According to r²SCAN, LiFeAlH₆ in P6₃, No. 173 has a field gradient Vzz (Al) of 4.28 ×10²¹ V/m², a field gradient's asymmetry (Al) of 0.00, a quadrupole coupling size (Al) of 15.2 MHz and a highest NQR line (Al) of 4.55 MHz. According to r2SCAN+rVV10, C₁₁H₁₆Cu₃N₆OS₃ in P1̄, No. 2 has a field gradient Vzz (O) of 19.2 ×10²¹ V/m², a field gradient's asymmetry (O) of 0.23, a quadrupole coupling size (O) of 11.9 MHz and a highest NQR line (O) of 3.53 MHz. According to r²SCAN, Y2AgP2O in C2/m has a field gradient Vzz (Ag) of 5.11 ×10²¹ V/m², a field gradient's asymmetry (Ag) of 0.25, a field gradient Vzz (O) of 0.40 ×10²¹ V/m², a field gradient's asymmetry (O) of 0.78, a quadrupole coupling size (O) of 0.250 MHz and a highest NQR line (O) of 0.069 MHz. According to r²SCAN, Gd2SiO4Te in Pbcm has a field gradient Vzz (Si) of 2.34 ×10²¹ V/m², a field gradient's asymmetry (Si) of 0.15, a field gradient Vzz (Te) of 6.59 ×10²¹ V/m² and a field gradient's asymmetry (Te) of 0.20. According to r²SCAN, HfNiRhPt in Pmmm, No. 47 has a field gradient Vzz (Ni) of -1.30 ×10²¹ V/m² and a field gradient's asymmetry (Ni) of 0.44. At the r²SCAN level, Ni2AgZn3 in P4/mmm shows a field gradient Vzz (Ni) of 0.49 ×10²¹ V/m², a field gradient's asymmetry (Ni) of 0.00, a quadrupole coupling size (Ni) of 1.92 MHz, a highest NQR line (Ni) of 0.958 MHz, a field gradient Vzz (Ag) of 4.66 ×10²¹ V/m² and a field gradient's asymmetry (Ag) of 0.00. At the r²SCAN level, NbFe4Ga in F-43m shows a field gradient Vzz (Nb) of 0.00 ×10²¹ V/m², a field gradient Vzz (Fe) of -9.36 ×10²¹ V/m², a field gradient's asymmetry (Fe) of 0.00 and a field gradient Vzz (Ga) of 0.00 ×10²¹ V/m². According to r²SCAN, Ca₂AgAl₃ in P6₃/mmc, No. 194 has a field gradient Vzz (Al) of 0.94 ×10²¹ V/m², a field gradient's asymmetry (Al) of 0.01, a quadrupole coupling size (Al) of 3.34 MHz and a highest NQR line (Al) of 1.00 MHz. At the r²SCAN level, Ca₂YGaO in P4/mmm, No. 123 shows a field gradient Vzz (Ca) of -2.79 ×10²¹ V/m², a field gradient's asymmetry (Ca) of 0.48, a quadrupole coupling size (Ca) of 2.75 MHz, a highest NQR line (Ca) of 0.575 MHz, a field gradient Vzz (Y) of -3.25 ×10²¹ V/m² and a field gradient's asymmetry (Y) of 0.00. At the r2SCAN+rVV10 level, K₃NaTh₂Te₆ in C2/m, No. 12 shows a field gradient Vzz (Na) of 0.48 ×10²¹ V/m², a field gradient's asymmetry (Na) of 0.10, a quadrupole coupling size (Na) of 1.21 MHz, a highest NQR line (Na) of 0.605 MHz, a field gradient Vzz (Th) of 7.65 ×10²¹ V/m² and a field gradient's asymmetry (Th) of 0.99. At the r²SCAN level, Ag₄Au₄Sn in I4/mmm, No. 139 shows a field gradient Vzz (Ag) of -1.93 ×10²¹ V/m² and a field gradient's asymmetry (Ag) of 0.91. At the r²SCAN level, cerium nickel borocarbide (CeNi₂B₂C) in I4/mmm, No. 139 shows a field gradient Vzz (Ni) of 2.82 ×10²¹ V/m², a field gradient's asymmetry (Ni) of 0.00, a quadrupole coupling size (Ni) of 11.1 MHz, a highest NQR line (Ni) of 5.53 MHz, a field gradient Vzz (B) of -1.11 ×10²¹ V/m² and a field gradient's asymmetry (B) of 0.00.